[r2SCAN+U+rVV10] monoclinic NiSbO5P (C2/c): net moment = 0.00 μB/atom
[DFT-r2SCAN] tetragonal Mn2Pt9As (manganese platinum arsenide) (P4/mmm): energy of formation = -0.34 eV/atom
[r2SCAN+U] monoclinic SrGd2Co2O7 (strontium gadolinium cobalt oxide) (P21): bulk modulus = 155 GPa
[DFT-PBEsol] Ti8Fe6IrRh (I4/mmm): energy of formation = -0.55 eV/atom
[r2SCAN+U] monoclinic MnKHP3O10 (C2/c): electron mass (along c) = 0.59 m_e, electron mass (along b) = 0.66 m_e
[r2SCAN0] monoclinic NiP2, single point on the r2SCAN geometry: computed least direct gap = 2.32 eV; vs experimental value: optical gap = 0.73 eV (300 K, direct)
[DFT-r2SCAN] rhombohedral Zr2CN (R-3m): bulk modulus = 247 GPa
[r2SCAN+rVV10] orthorhombic CsGdCdSe3 (cesium gadolinium cadmium selenide) (Cmcm), 300 K: frequency below which heat is carried (50%) = 38 cm-1, frequency below which heat is carried (90%) = 105 cm-1